an antimony telluride (0001)/cubic lanthanum aluminate (110) stack was studied in r2SCAN+rVV10, where its work of separation equals 0.38 J/m², its shortest distance across equals 3.21 Å and its interface dipole equals -0.07 eV.
Within DD-RSH-CAM, F on Se's site in Si2SeS3 in Cm is found to have a transition level above valence band (+1/0) of 1.84 eV, a transition level below conduction band (+1/0) of 2.62 eV, a transition level above valence band (0/-1) of 3.06 eV and a transition level below conduction band (0/-1) of 1.40 eV.